DFT results

cesium rubidium fluoride (CsRbF2) [P4/mmm] by PET-OMAD-S (machine-learned potential) => transverse speed of sound in a polycrystal 1.702 km/s, elastic Debye temperature 195.1 K
B2AsN [P-4m2] by DFT (PBE) (remark: doubtful: it includes the strain energy of another functional's geometry) => energy of mixing from BN and BAs in the F-43m structure 714.3 meV/atom
InGa2As2Sb [Cm], zinc at the gallium position, 1 in every 10, with -1% equibiaxial strain parallel to (001) in the ordered crystal's frame by DFT (PBEsol) => lattice constant a 7.281 Å, lattice constant b 12.54 Å, lattice constant c 4.149 Å, mean distance from the doped site to its 4 nearest neighbours 2.482 Å, change in volume per atom -0.533 %
intermetallic La3Ni4 [Immm] by DFT (r2SCAN) => net magnetic moment 0.0 μB/atom
TiAgAl2 [I-4m2] by EAM (force field) => elastic constant C44 29.19 GPa, Poisson's ratio (Hill average) 0.385, longitudinal speed of sound in a polycrystal 4.652 km/s, transverse speed of sound in a polycrystal 2.011 km/s, elastic Debye temperature 261.4 K
indium gallium aluminum oxide (InGaAl2O6) [R3], (10-10) biaxial strain, ε = -3.6% by MACE-MPA-0 (machine-learned potential) => volume 10 Å³/atom
Re3Ni [P63/mmc] by DFT (r2SCAN) => net magnetic moment 0.0 μB/atom
chalcopyrite AgAlTe2, temperature: 300 by DFT (r2SCAN) => lattice thermal conductivity in its best direction at 300 K by the Boltzmann equation in r2SCAN 1.64 W/(m K), lattice thermal conductivity in its worst direction at 300 K by the Boltzmann equation in r2SCAN 1.56 W/(m K), ratio of the best direction's lattice thermal conductivity to the worst's at 300 K by the Boltzmann equation in r2SCAN 1.05, mean lattice thermal conductivity with one isotope of each element at 300 K by the Boltzmann equation in r2SCAN 1.62 W/(m K), mean width of the phonons, as a share of their frequency, in r2SCAN at 300 K 2.5 %, share of the lattice thermal conductivity that is tunnelling between modes at 300 K by the Boltzmann equation in r2SCAN 5 %
molybdenum germanide (MoGe) [P-6m2] by DFT (PBEsol) => density of states within about 0.2 eV of the Fermi level 0.376 states/eV per atom, mean Fermi velocity 4.213 10⁵ m/s, shear modulus (Hill average) 97.76 GPa, Young's modulus (Hill average) 251.5 GPa, elastic constant C11 259.7 GPa, elastic constant C12 117.3 GPa
nickel gallium fluoride (NiGaF6) [R-3], element: Li by r2SCAN+U => mean binding energy of Li in the voids 6.06 eV per atom, mean voltage on filling with Li 6.06 V, swelling on filling with Li 8.3 %, Li atoms taken up per formula unit 1, energy above rivals once filled with Li 36 meV per atom
tin sulfide (SnS2), freestanding sheet, two stacked monolayers, same orientation, sulfur above deeper-lying sulfur by r2SCAN+D3(BJ) => electron affinity 5.1 eV
Au2AlCrO4 [P-3m1] by r2SCAN+U => density 9.64 g/cm³, energy above competing phases 16 meV/atom